Calculated properties

Crystal & Space group & Theory & Result \\
\hline
Ge$_2$SeTe & R-3m & SevenNet-l3i5 (machine-learned potential) & conventional cell volume (hexagonal axes) 299.3 Å³; number of formula units Z 3 \\
Cd$_3$SnTe & R3m & r2SCAN+rVV10 & unit cell volume (hexagonal axes, 15 atoms) 456.1 Å³; volume per atom 30.41 Å³ \\
rhombohedral Ag2 I6 O18 Ti1 & R-3, no. 148 & DFT-r2SCAN & conventional cell volume (hexagonal axes) 1171 Å³; number of formula units Z 3 \\
CsSnI$_2$Br perovskite & P4/mmm & DFT-PBEsol & cell volume V 219.7 Å³; number of formula units Z 1 \\